According to r2SCAN+U, Cs2MnVI6 (Fm-3m) has a cell volume V (40 atoms) of 1586 Å³. At the MACE-MPA-0 (machine-learned potential) level, BaSr7Pd2Au6 (Fmm2, #42) shows a unit cell volume of 1939 Å³ and a number of atoms in the cell of 64. According to DFT (r2SCAN), ThPa3Co4Sn4 (R3m, #160) has a unit cell volume (hexagonal axes) of 792.0 Å³ and a number of atoms in the cell of 36. According to vdW-DF-cx, Ba2Ga4Te3Se5 (Pm, #6) has a conventional cell volume of 432.3 Å³ and a number of atoms in the cell of 14. According to hybrid DFT (HSE06), Cu4LiAl (C2/m) has a volume of the conventional unit cell (Z = 2) of 150.5 Å³. At the rVV10 level, ZrSnS3 (Pnma, #62) shows a volume of the unit cell of 490.2 Å³ and a number of atoms in the cell of 20. At the SCAN+rVV10 level, NaInO2 (I-42d, #122) (remark: doubtful: it relaxed to a cell whose proportions differ from the given one's by over 8%) shows a volume of the conventional unit cell (16 atoms) of 236.3 Å³. At the DFT (r2SCAN) level, ZrTi4TaN8 (Amm2, #38) shows a conventional cell volume of 284.8 Å³ and a number of atoms in the cell of 28.